1. orthorhombic Sn3AuAs2 in Immm, No. 71: r2SCAN modulus of rigidity 27.9 GPa, elastic modulus (E) 74.1 GPa, Poisson's coefficient ν 0.33, ρ 8.28 g/cm^3, bulk modulus (K) 70.9 GPa, universal anisotropy factor A_U 2.1